Computed values

Q: What does r2SCAN+U give for Al<sub>11</sub>MnLaO<sub>19</sub> (P6<sub>3</sub>mc)?
A: The La 5d orbital occupancy per atom is 1.1, the occupied La 5d band centre relative to the VBM is -3.87 eV, the La 4f orbital occupancy per atom is 0.2, the occupied La 4f band centre relative to the VBM is -2.93 eV, the Mn 3d orbital occupancy per atom is 5.2 and the occupied Mn 3d band centre relative to the VBM is -1.99 eV.

Q: What does r2SCAN+rVV10 give for C6H16Cu2F4N2O6P2 (P21/c)?
A: The N-site V<sub>zz</sub> is 2.48 ×10²¹ V/m², the EFG asymmetry (N) is 0.13, the N quadrupolar coupling constant C<sub>Q</sub> (absolute value) is 1.23 MHz, the highest pure quadrupole resonance frequency of nitrogen is 0.960 MHz, the Cu-site V<sub>zz</sub> is -15.2 ×10²¹ V/m² and the EFG asymmetry (Cu) is 0.01.

Q: What does the study of adsorption in HSE06+D4 (starting from r2SCAN's structures) give for a (01-12)-oriented Zr<sub>5</sub>Hf<sub>3</sub>N<sub>8</sub> surface (R-3m) (remark: on one of two sides that nearly tie)?
A: The H adsorption energy (HSE06+D4) is -0.44 eV, the N adsorption energy (HSE06+D4) is 0.41 eV and the HSE06-D4 adsorption energy of H relative to that of N is -0.86 eV.

Q: What does r2SCAN give for a (001)-oriented RuMn<sub>3</sub>Sc<sub>2</sub> surface (C2/m) (half a plane of Ru termination above Sc)?
A: The E<sub>surf</sub> is 2.14 J m⁻².

Q: What does PET-OMAD-S (machine-learned potential) give for WNb2Mo4 (R3m)?
A: The cell volume per atom is 16.4 A^3/atom.

Task: estimate the r2SCAN+rVV10 result for SnCeRb<sub>2</sub>S<sub>4</sub> (P2/m).
Answer: Rb 4p orbital occupancy per atom 6.0, occupied Rb 4p band centre relative to the VBM -11.22 eV, Ce 5d orbital occupancy per atom 2.1, Ce 4f orbital occupancy per atom 1.0, occupied Ce 4f band centre relative to the VBM -1.38 eV and Sn 5s orbital occupancy per atom 1.8

Q: What does r2SCAN+rVV10 give for ScCsP<sub>2</sub>S<sub>7</sub> (C2)?
A: The C11 is 68.6 GPa, the C12 is 13.5 GPa, the C13 is 10.0 GPa, the C22 is 42.4 GPa, the C23 is 7.0 GPa and the C33 is 23.5 GPa.

Task: estimate the r2SCAN result for Cs2AgIrF6 (Fm-3m).
Answer: Cs 5p orbital occupancy per atom 5.9, occupied Cs 5p band centre relative to the VBM -7.49 eV, Ag 4d orbital occupancy per atom 9.9, occupied Ag 4d band centre relative to the VBM -2.14 eV, Ir 5d orbital occupancy per atom 7.0 and occupied Ir 5d band centre relative to the VBM -1.66 eV

Task: estimate the r2SCAN+U result for Fe<sub>4</sub>ZnF<sub>12</sub> (C2/m).
Answer: C11 95.1 GPa, C12 30.5 GPa, C13 59.3 GPa, C22 143 GPa, C23 34.9 GPa and C33 138 GPa

Q: What does r2SCAN give for MoPa<sub>2</sub>O<sub>6</sub> (I4/mmm)?
A: The energy separation ΔE to the next valence band is 0.21 eV.

Q: What does r2SCAN+rVV10 give for 59.1HfO<sub>2</sub>·27.3ZrO<sub>2</sub>·8.5Ta<sub>2</sub>O<sub>5</sub>·5.1Al<sub>2</sub>O<sub>3</sub> glass (remark: a learned potential made the glass)?
A: The high-frequency dielectric constant ε<sub>∞</sub> is 4.42 and the total static dielectric constant is 21.8.

Q: What does r2SCAN+U give for MoCrF<sub>6</sub> (R-3)?
A: The upper limit of the phonon spectrum is 673 cm-1, the maximum ω<sub>LO</sub>(Γ) is 673 cm-1, the phonon band center is 313 cm-1, the first-moment Debye temperature is 601 K, the width of the largest phonon bandgap is 53 cm-1 and the zero-point energy correction is 58.2 meV atom⁻¹.

Task: estimate the r2SCAN with spin–orbit coupling result for GaIrRuTi (F-43m) (remark: The undoped crystal's own electrons and holes change the coefficient by 10 μV/K or more up to 10¹⁹ per cm³ at 300 K, up to 10²⁰ at 600 K and up to 10²⁰ at 900 K, and the second set's often at heavier doping and lower temperature too. Those values hang on the gap, and on giving electrons and holes the same relaxation time. HSE06 gives these bands a gap of 0.52 eV).
Answer: undoped electrical conductivity over relaxation time at room temperature 1.6 ×10¹⁸ per Ω m s, undoped electrical conductivity over relaxation time at 600 K 6.6 ×10¹⁸ per Ω m s and undoped electrical conductivity over relaxation time at 900 K 14 ×10¹⁸ per Ω m s

Task: estimate the r2SCAN result for PdEuGe<sub>3</sub> (I4mm).
Answer: cell volume per atom 20.1 A^3/atom

Q: What does r2SCAN give for Sc<sub>5</sub>AgS<sub>8</sub> (F-43m)?
A: The conduction-band Fröhlich electron–phonon coupling constant is 1.20, the stabilisation energy of the electron polaron is 54 meV, the effective mass of the electron polaron is 0.91 m₀, the Fröhlich coupling constant α for holes is 1.84, the hole polaron binding energy is 84 meV and the average longitudinal optical (LO) phonon energy is 44 meV.

Q: What does r2SCAN+rVV10 with HSE06 band edges give for a cadmium atom occupying a boron lattice site in h-BN (remark: further charges may be stable)?
A: The number of unpaired electrons in the +1 charge state is 2, the number of unpaired electrons in the 0 charge state is 1 and the number of unpaired electrons in the -1 charge state is 0.00.

Q: What does r2SCAN give for a (211)-oriented skutterudite RhAs<sub>3</sub> surface (As termination above 2 Rh)?
A: The work function φ is 4.65 eV.

Task: estimate the r2SCAN+U result for Fe<sub>2</sub>TeO<sub>6</sub> (P4<sub>2</sub>/mnm).
Answer: hole effective mass in the ab plane 1.8 m₀ and effective mass of holes in the c direction 2.4 m₀

Q: What does r2SCAN+rVV10 give for spinel CdY<sub>2</sub>Se<sub>4</sub>?
A: The root-mean-square displacement of Y along one axis at 0 K is 0.043 angstrom, the root-mean-square displacement of Cd along one axis at 0 K is 0.044 angstrom and the root-mean-square displacement of Se along one axis at 0 K is 0.044 angstrom.

Q: What does r2SCAN+rVV10 give for AlAgTe<sub>2</sub> (I-42d)?
A: The shear modulus is 17.0 GPa, the Young's modulus (Y) is 45.8 GPa, the Poisson coefficient is 0.35, the D<sub>calc</sub> is 5.35 g/cm³, the bulk modulus B is 49.9 GPa and the universal anisotropy index A^U is 0.81.

Task: estimate the r2SCAN result for TlHg<sub>3</sub> (Pm-3m).
Answer: shear modulus 2.8 GPa, Young's modulus (Y) 8.2 GPa, Poisson coefficient 0.45, D<sub>calc</sub> 12.3 g/cm³, bulk modulus B 27.4 GPa and universal anisotropy index A^U 1.1

Q: What does r2SCAN give for Sn<sub>3</sub>Zr<sub>5</sub>C (P6<sub>3</sub>/mcm)?
A: The bare conduction-electron plasma energy E<sub>p</sub> is 2.65 eV, the lowest principal unscreened plasma frequency is 2.13 eV, the lowest plasmon energy is 16.87 eV, the total solar absorptance of an opaque surface is 50 %, the luminous transmittance T<sub>lum</sub> for a 10 nm thin film is 23 % and the spectral width of the hyperbolic regime is 0.00 eV.

Task: estimate the r2SCAN result for W<sub>2</sub>CuYbO<sub>8</sub> (P2/c).
Answer: Yb local moment 0.68 Bohr magnetons and Cu local moment 0.27 Bohr magnetons

Q: What does r2SCAN+rVV10 shifted to the HSE06 gap give for Sb<sub>2</sub>OS<sub>2</sub> (P4/nmm)?
A: The ordinary refractive index at 589 nm is 2.80 and the refractive index along the c axis at 589 nm is 3.47.
In the lab, Sb2OS2 (kermesite, P-1) shows a refractive index of 2.75 (at 589 nm, anisotropic crystal).